Simulation summary

Task: estimate the r2SCAN+rVV10 with HSE06 band edges result for SrAu₂O₄(112)/SrMg₂As₂(101̄1).
Answer: valence offset (film less substrate) -1.55 eV and conduction offset (film less substrate) -0.28 eV

Task: estimate the r2SCAN+rVV10 with HSE06 band edges result for oxygen-site carbon (C_O) in CuAsO₄ (C2/m, monoclinic) (Wyckoff site 4i, x = 0.44, y = 0, z = 0.14) (remark: further charges may be stable).
Answer: zero phonon line (hole capture at charge +1) 1.15 eV, relaxation energy (hole capture at charge +1) 0.38 eV, mean phonon energy (hole capture at charge +1) 41 meV, lower bound on the Huang Rhys factor (hole capture at charge +1) 9.4, classical barrier to nonradiative capture (hole capture at charge +1) 0.38 eV and emission peak if radiative (hole capture at charge +1) 0.77 eV

Q: What does r2SCAN give for TiV2B4 (Immm)?
A: The bulk modulus is 277 GPa.

Q: What does r2SCAN+rVV10 give for Sc₅Ge₂ (C2/c, monoclinic) (remark: the magnetic order is undecided)?
A: The magnetic moment is 0.00 μB per atom.